r²SCAN predicts that orthorhombic Al<sub>2</sub>La<sub>2</sub>Ge (Cmcm, no. 63) has a computed electronic band gap of 0.00 eV.

WC predicts that monoclinic Sr<sub>2</sub>Ba<sub>3</sub>N<sub>2</sub>S<sub>2</sub> (Cm, no. 8) has a computed electronic band gap of 0.61 eV.

HSE gives KLaF4 (P4/mmm) (on the lattice of RbLaF4) a computed electronic band gap of 8.51 eV.

HSE gives CsClO3 (R3m) a computed electronic band gap of 6.98 eV.

HSE predicts that orthorhombic tellurium dioxide (TeO<sub>2</sub>) (Pmc2<sub>1</sub>, no. 26) has a computed electronic band gap of 4.31 eV. In experiments on TeO2 (P41212), the optical gap is 3.5 eV.

HSE gives monoclinic Pt<sub>6</sub>Sr<sub>2</sub>Si (C2/m, no. 12) (uniaxial [100] strain of +3%, laterally clamped) a computed electronic band gap of 0.00 eV.

HSE predicts that monoclinic stannous oxalate (SnC<sub>2</sub>O<sub>4</sub>) (C2/c, no. 15) ((001) biaxial strain, ε<sub>∥</sub> = -1.5%, ε<sub>⊥</sub> = 0) has a computed electronic band gap of 3.68 eV.

HSE predicts that triclinic SrH<sub>4</sub>P<sub>2</sub>O<sub>6</sub> (P-1, no. 2) has a computed electronic band gap of 8.43 eV.

HSE predicts that Pb2Si7C (R3m) has a computed electronic band gap of 0.00 eV.

HSE predicts that KMg2MoF8 (C2/m) has a computed electronic band gap of 4.42 eV.

DFT-LDA gives CaRh2Ge2 (I4/mmm) a computed electronic band gap of 0.00 eV.

r2SCAN+SOC predicts that tetragonal barium thioaluminate (BaAl<sub>2</sub>S<sub>4</sub>) (I422, no. 97) has a computed electronic band gap of 4.21 eV. In experiments on BaAl2S4 (cubic, Pa-3), the band gap is 4.1 eV.

HSE gives rhombohedral potassium hexafluoroosmate(V) (KOsF<sub>6</sub>) (R-3, no. 148) a computed electronic band gap of 3.81 eV.

BEEF-vdW predicts that a two-dimensional crystal of monoclinic Sn<sub>2</sub>TaS<sub>6</sub> (C2/m, no. 12) (thickness 1 layer) has a computed electronic band gap of 0.00 eV.

r²SCAN predicts that tetragonal InZn<sub>2</sub>Au<sub>2</sub> (I4/mmm, no. 139) has a computed electronic band gap of 0.00 eV.

GGA-PBEsol predicts that trigonal zinc(II) selenide (ZnSe) (P3m1, no. 156) has a computed electronic band gap of 1.25 eV. In experiments on ZnSe (cubic, F-43m), the band gap is 2.67 eV (300 K).